First-principles data

CoNiB in Fmmm by LDA => total spin moment per formula unit 0.39 μB
orthorhombic Li4NiSn4O12 in I2_12_12_1 by r2SCAN => total spin moment per formula unit 0.00 μB
triclinic Co4Pd5PtNi2 in P1 by HSE06 (remark: another spin order may be lower) => total spin moment per formula unit 12.31 μB
CsLu2CuSe4 in Cmcm by r2SCAN => total spin moment per formula unit 0.00 μB
monoclinic Ag2Ga2TeS3 in C2 by r2SCAN => total spin moment per formula unit 0.00 μB
tetragonal Mn3Ga2Al in P4/mmm by r2SCAN => total spin moment per formula unit 0.00 μB
tetragonal Fe4Al3Si in P4/mmm by MS0 (remark: other calculations of this phase find no net moment) => total spin moment per formula unit 1.77 μB
orthorhombic MgZrF6 (magnesium hexafluorozirconate) in Imma by r2SCAN => total spin moment per formula unit 0.00 μB